Computed values

crystal & space group & method & depth of the DD-RSH-CAM conduction band minimum below the vacuum level [eV] & surface ionisation potential of the most stable crystal face calculated with DD-RSH-CAM [eV] \\
\hline
ZnSnF4(100) slab & C2 & DD-RSH-CAM, as a correction to r2SCAN+rVV10 & 1.53 & 7.58 \\